Calculated properties

Q: What does r2SCAN+DMFT at 600 K, paramagnetic give for Na3Cu4O8 (space group C2/m) (double counting: following, bands: r2scan, kelvin: 600)?
A: The electronic specific heat coefficient γ per formula unit from dynamical mean-field theory is 36.4 mJ/(mol K²) and the maximum DMFT instantaneous local moment √⟨m_z²⟩ is 0.83 μB.